Calculated properties

- AgIrS2 (space group P21/m): HSE06 + SOC undoped Seebeck coefficient (900 K) -461 μV/K
- S6 Sn1 Te2 (space group C2/m): r2SCAN + SOC (remark: The undoped crystal's own electrons and holes change the coefficient by 10 μV/K or more up to 10¹⁸ per cm³ at 600 K and up to 10¹⁹ at 900 K, and the second set's often at heavier doping and lower temperature too. Those values hang on the gap, and on giving electrons and holes the same relaxation time. r2SCAN usually makes a gap too narrow. HSE06 gives these bands a gap of 1.13 eV) undoped Seebeck coefficient (best conducting, 600 K) -452 μV/K, undoped Seebeck coefficient (best conducting, 900 K) -279 μV/K, undoped Seebeck coefficient (second, 600 K) -233 μV/K, undoped Seebeck coefficient (second, 900 K) -96 μV/K, undoped Seebeck coefficient (third, 600 K) -42 μV/K, undoped Seebeck coefficient (third, 900 K) 54 μV/K
- silver sulfide Ag2S (space group P212121): r2SCAN + SOC (remark: The undoped crystal's own electrons and holes change the coefficient by 10 μV/K or more up to 10²⁰ per cm³ at 300 K, up to 10²⁰ at 600 K and up to 10²⁰ at 900 K, and the second set's often at heavier doping and lower temperature too. Those values, of which some even have their sign reversed, hang on the overlap, and on giving electrons and holes the same relaxation time. r2SCAN can close a real gap. HSE06 gives these bands a gap of 0.11 eV) undoped Seebeck coefficient (300 K) -57 μV/K, undoped Seebeck coefficient (600 K) -54 μV/K, undoped Seebeck coefficient (900 K) -52 μV/K
- Bi2 Se2 Te1 (space group R3m): r2SCAN + SOC (remark: The undoped crystal's own electrons and holes change the coefficient by 10 μV/K or more up to 10¹⁸ per cm³ at 300 K, up to 10¹⁹ at 600 K and up to 10²⁰ at 900 K, and the second set's often at heavier doping and lower temperature too. Those values, of which some even have their sign reversed, hang on the gap, and on giving electrons and holes the same relaxation time. r2SCAN usually makes a gap too narrow. HSE06 gives these bands a gap of 0.05 eV) undoped Seebeck coefficient (300 K) -26 μV/K
- Cs1 S4 Sb2 (space group P-1): r2SCAN + SOC undoped Seebeck coefficient (900 K) -386 μV/K
- B20 RhSn: r2SCAN + SOC (remark: The undoped crystal's own electrons and holes change the coefficient by 10 μV/K or more up to 10²¹ per cm³ at 300 K, up to 10²¹ at 600 K and up to 10²¹ at 900 K, and the second set's often at heavier doping and lower temperature too. Those values hang on the overlap, and on giving electrons and holes the same relaxation time. HSE06 gives these bands no gap) undoped Seebeck coefficient (300 K) 31 μV/K, undoped Seebeck coefficient (600 K) 39 μV/K, undoped Seebeck coefficient (900 K) 30 μV/K
- niobium oxide NbO2 (space group P21/c): r2SCAN + SOC (remark: The undoped crystal's own electrons and holes change the coefficient by 10 μV/K or more up to 10¹⁸ per cm³ at 300 K, up to 10²⁰ at 600 K and up to 10²¹ at 900 K, and the second set's often at heavier doping and lower temperature too. Those values, of which some even have their sign reversed, hang on the gap, and on giving electrons and holes the same relaxation time. r2SCAN usually makes a gap too narrow. HSE06 gives these bands a gap of 0.99 eV) undoped Seebeck coefficient (third, 300 K) -360 μV/K, undoped Seebeck coefficient (third, 600 K) -310 μV/K, undoped Seebeck coefficient (third, 900 K) -250 μV/K
- Au2SeS (space group Cm): HSE06 + SOC undoped Seebeck coefficient (best conducting, 300 K) -238 μV/K, undoped Seebeck coefficient (best conducting, 600 K) -169 μV/K, undoped Seebeck coefficient (best conducting, 900 K) -135 μV/K, undoped Seebeck coefficient (second, 300 K) -551 μV/K, undoped Seebeck coefficient (second, 600 K) -300 μV/K, undoped Seebeck coefficient (second, 900 K) -217 μV/K
- barium magnesium germanide BaMgGe (space group P4/nmm): HSE06 + SOC undoped Seebeck coefficient (a, 300 K) 17 μV/K, undoped Seebeck coefficient (a, 600 K) 32 μV/K, undoped Seebeck coefficient (a, 900 K) 41 μV/K, undoped Seebeck coefficient (c, 300 K) -8 μV/K, undoped Seebeck coefficient (c, 600 K) -18 μV/K, undoped Seebeck coefficient (c, 900 K) -32 μV/K
- copper hafnium telluride Cu4HfTe4 (space group I-42m): r2SCAN + SOC (remark: The undoped crystal's own electrons and holes change the coefficient by 10 μV/K or more up to 10¹⁸ per cm³ at 900 K, and the second set's often at heavier doping and lower temperature too. Those values hang on the gap, and on giving electrons and holes the same relaxation time. r2SCAN usually makes a gap too narrow. HSE06 gives these bands a gap of 1.88 eV) undoped Seebeck coefficient (900 K) 7 μV/K
- silver scandium titanium sulfide Ag2Sc2TiS6 (space group P-31m): HSE06 + SOC undoped Seebeck coefficient (600 K) 348 μV/K, undoped Seebeck coefficient (900 K) 315 μV/K
- Cs2Pt3S4 (space group Fmmm): r2SCAN + SOC undoped Seebeck coefficient (900 K) -458 μV/K
- BaTeS2 (space group Imm2): r2SCAN + SOC (remark: The undoped crystal's own electrons and holes change the coefficient by 10 μV/K or more up to 10¹⁸ per cm³ at 900 K, and the second set's often at heavier doping and lower temperature too. Those values hang on the gap, and on giving electrons and holes the same relaxation time. r2SCAN usually makes a gap too narrow. HSE06 gives these bands a gap of 1.64 eV) undoped Seebeck coefficient (600 K) 269 μV/K, undoped Seebeck coefficient (900 K) 110 μV/K
- S1 Sb2 Se2 (space group R3m): HSE06 + SOC undoped Seebeck coefficient (300 K) -295 μV/K, undoped Seebeck coefficient (600 K) -94 μV/K, undoped Seebeck coefficient (900 K) -40 μV/K
- indium tin sulfide In2Sn3S7 (space group P21/m): r2SCAN + SOC (remark: The undoped crystal's own electrons and holes change the coefficient by 10 μV/K or more up to 10¹⁸ per cm³ at 600 K and up to 10¹⁹ at 900 K, and the second set's often at heavier doping and lower temperature too. Those values hang on the gap, and on giving electrons and holes the same relaxation time. r2SCAN usually makes a gap too narrow. HSE06 gives these bands a gap of 1.02 eV) undoped Seebeck coefficient (best conducting, 600 K) -54 μV/K, undoped Seebeck coefficient (third, 600 K) -342 μV/K, undoped Seebeck coefficient (third, 900 K) -253 μV/K
- strontium palladium titanium oxide Sr2PdTiO6 (space group I4/m): r2SCAN + SOC (remark: The undoped crystal's own electrons and holes change the coefficient by 10 μV/K or more up to 10¹⁸ per cm³ at 600 K and up to 10¹⁹ at 900 K, and the second set's often at heavier doping and lower temperature too. Those values, of which some even have their sign reversed, hang on the gap, and on giving electrons and holes the same relaxation time. r2SCAN usually makes a gap too narrow. HSE06 gives these bands a gap of 2.27 eV) undoped Seebeck coefficient (a, 600 K) -785 μV/K, undoped Seebeck coefficient (a, 900 K) -522 μV/K, undoped Seebeck coefficient (c, 600 K) -404 μV/K, undoped Seebeck coefficient (c, 900 K) -406 μV/K
- Ge1 Se1 Te1 (space group Immm): r2SCAN + SOC (remark: The undoped crystal's own electrons and holes change the coefficient by 10 μV/K or more up to 10²¹ per cm³ at 300 K, up to 10²¹ at 600 K and up to 10²¹ at 900 K, and the second set's often at heavier doping and lower temperature too. Those values hang on the overlap, and on giving electrons and holes the same relaxation time. r2SCAN can close a real gap) undoped Seebeck coefficient (a, 300 K) 18 μV/K, undoped Seebeck coefficient (a, 600 K) 31 μV/K, undoped Seebeck coefficient (a, 900 K) 38 μV/K, undoped Seebeck coefficient (b, 300 K) -18 μV/K, undoped Seebeck coefficient (b, 600 K) -34 μV/K, undoped Seebeck coefficient (b, 900 K) -50 μV/K
- ordered Sb2Te1.5Se1.5 (space group Cm): HSE06 + SOC undoped Seebeck coefficient (third, 300 K) 59 μV/K, undoped Seebeck coefficient (third, 600 K) 110 μV/K, undoped Seebeck coefficient (third, 900 K) 173 μV/K
- Bi3InSe6 (space group R3m): r2SCAN + SOC (remark: The undoped crystal's own electrons and holes change the coefficient by 10 μV/K or more up to 10¹⁸ per cm³ at 300 K, up to 10¹⁹ at 600 K and up to 10²⁰ at 900 K, and the second set's often at heavier doping and lower temperature too. Those values, of which some even have their sign reversed, hang on the gap, and on giving electrons and holes the same relaxation time. r2SCAN usually makes a gap too narrow. HSE06 gives these bands a gap of 0.29 eV) undoped Seebeck coefficient (300 K) -127 μV/K, undoped Seebeck coefficient (600 K) -118 μV/K, undoped Seebeck coefficient (900 K) -108 μV/K
- niobium telluride NbTe4 (space group P4/mcc): r2SCAN + SOC (remark: The undoped crystal's own electrons and holes change the coefficient by 10 μV/K or more up to 10²¹ per cm³ at 300 K, up to 10²¹ at 600 K and up to 10²¹ at 900 K, and the second set's often at heavier doping and lower temperature too. Those values, of which some even have their sign reversed, hang on the overlap, and on giving electrons and holes the same relaxation time. r2SCAN can close a real gap. HSE06 gives these bands no gap) undoped Seebeck coefficient (300 K) -9 μV/K, undoped Seebeck coefficient (600 K) -16 μV/K, undoped Seebeck coefficient (900 K) -20 μV/K
- BiInSe2 (space group C2/m): r2SCAN + SOC (remark: The undoped crystal's own electrons and holes change the coefficient by 10 μV/K or more up to 10²⁰ per cm³ at 300 K, up to 10²⁰ at 600 K and up to 10²⁰ at 900 K, and the second set's often at heavier doping and lower temperature too. Those values hang on the overlap, and on giving electrons and holes the same relaxation time. r2SCAN can close a real gap. HSE06 gives these bands no gap) undoped Seebeck coefficient (300 K) 21 μV/K, undoped Seebeck coefficient (600 K) 28 μV/K, undoped Seebeck coefficient (900 K) 23 μV/K
- Cu1 P1 Se4 (space group C2/c): r2SCAN + SOC (remark: The undoped crystal's own electrons and holes change the coefficient by 10 μV/K or more up to 10¹⁸ per cm³ at 600 K and up to 10²⁰ at 900 K, and the second set's often at heavier doping and lower temperature too. Those values, of which some even have their sign reversed, hang on the gap, and on giving electrons and holes the same relaxation time. r2SCAN usually makes a gap too narrow. HSE06 gives these bands a gap of 1.24 eV) undoped Seebeck coefficient (best conducting, 600 K) -604 μV/K, undoped Seebeck coefficient (best conducting, 900 K) -428 μV/K, undoped Seebeck coefficient (second, 600 K) -321 μV/K, undoped Seebeck coefficient (second, 900 K) -259 μV/K, undoped Seebeck coefficient (third, 600 K) 246 μV/K, undoped Seebeck coefficient (third, 900 K) 201 μV/K
- ruthenium bromide RuBr3 (space group Pmmn): r2SCAN + SOC (remark: The undoped crystal's own electrons and holes change the coefficient by 10 μV/K or more up to 10²⁰ per cm³ at 300 K, up to 10²¹ at 600 K and up to 10²¹ at 900 K, and the second set's often at heavier doping and lower temperature too. Those values, of which some even have their sign reversed, hang on the gap, and on giving electrons and holes the same relaxation time. r2SCAN usually makes a gap too narrow. HSE06 gives these bands a gap of 1.11 eV; The holes are so heavy that they may hop rather than move in bands, which the calculation assumes) undoped Seebeck coefficient (300 K) -188 μV/K, undoped Seebeck coefficient (600 K) -118 μV/K, undoped Seebeck coefficient (900 K) -93 μV/K
- barium calcium zinc phosphide BaCaZnP2 (space group Cmc21): r2SCAN + SOC (remark: The undoped crystal's own electrons and holes change the coefficient by 10 μV/K or more up to 10¹⁸ per cm³ at 900 K, and the second set's often at heavier doping and lower temperature too. Those values hang on the gap, and on giving electrons and holes the same relaxation time. r2SCAN usually makes a gap too narrow. HSE06 gives these bands a gap of 1.18 eV) undoped Seebeck coefficient (a, 600 K) -503 μV/K, undoped Seebeck coefficient (a, 900 K) -356 μV/K, undoped Seebeck coefficient (b, 600 K) -243 μV/K, undoped Seebeck coefficient (b, 900 K) -116 μV/K, undoped Seebeck coefficient (c, 600 K) 367 μV/K, undoped Seebeck coefficient (c, 900 K) 267 μV/K
- Sb1 Se2 (space group C2/m): r2SCAN + SOC (remark: The undoped crystal's own electrons and holes change the coefficient by 10 μV/K or more up to 10¹⁹ per cm³ at 900 K, and the second set's often at heavier doping and lower temperature too. Those values hang on the gap, and on giving electrons and holes the same relaxation time. r2SCAN usually makes a gap too narrow. HSE06 gives these bands a gap of 1.14 eV) undoped Seebeck coefficient (600 K) -122 μV/K, undoped Seebeck coefficient (900 K) -89 μV/K
- Ag2 Ge1 S2 Se2 Sr1 (space group C2): HSE06 + SOC undoped Seebeck coefficient (600 K) -208 μV/K, undoped Seebeck coefficient (900 K) -120 μV/K
- ZrNiH3 (space group Cmcm): r2SCAN + SOC (remark: The undoped crystal's own electrons and holes change the coefficient by 10 μV/K or more up to 10²¹ per cm³ at 300 K, up to 10²¹ at 600 K and up to 10²¹ at 900 K, and the second set's often at heavier doping and lower temperature too. Those values hang on the overlap, and on giving electrons and holes the same relaxation time. r2SCAN can close a real gap) undoped Seebeck coefficient (c, 300 K) 0 μV/K, undoped Seebeck coefficient (c, 600 K) 1 μV/K, undoped Seebeck coefficient (c, 900 K) 2 μV/K
- Ge1 S3 Tl2 (space group P-1): r2SCAN + SOC undoped Seebeck coefficient (best conducting, 900 K) 224 μV/K, undoped Seebeck coefficient (second, 900 K) -128 μV/K, undoped Seebeck coefficient (third, 900 K) -655 μV/K
- ordered W0.5Mo0.5S2 (space group Cmm2): HSE06 + SOC undoped Seebeck coefficient (a, 900 K) -108 μV/K, undoped Seebeck coefficient (b, 900 K) 269 μV/K, undoped Seebeck coefficient (c, 900 K) -231 μV/K
- Ag1 Ga1 Se1 Te1 (space group Cc): HSE06 + SOC undoped Seebeck coefficient (best conducting, 600 K) -566 μV/K, undoped Seebeck coefficient (best conducting, 900 K) -449 μV/K, undoped Seebeck coefficient (second, 600 K) -705 μV/K, undoped Seebeck coefficient (second, 900 K) -454 μV/K, undoped Seebeck coefficient (third, 600 K) -710 μV/K, undoped Seebeck coefficient (third, 900 K) -477 μV/K
- barium aluminum telluride Ba2AlTe4 (space group P21/m): HSE06 + SOC undoped Seebeck coefficient (best conducting, 300 K) 19 μV/K, undoped Seebeck coefficient (best conducting, 600 K) 1 μV/K, undoped Seebeck coefficient (best conducting, 900 K) 1 μV/K, undoped Seebeck coefficient (second, 300 K) 27 μV/K, undoped Seebeck coefficient (second, 600 K) 10 μV/K, undoped Seebeck coefficient (second, 900 K) 32 μV/K
- As1 Cd1 P1 Sn1 (space group Cc): HSE06 + SOC undoped Seebeck coefficient (best conducting, 600 K) -420 μV/K, undoped Seebeck coefficient (best conducting, 900 K) -274 μV/K, undoped Seebeck coefficient (second, 600 K) -484 μV/K, undoped Seebeck coefficient (second, 900 K) -308 μV/K, undoped Seebeck coefficient (third, 600 K) -464 μV/K, undoped Seebeck coefficient (third, 900 K) -295 μV/K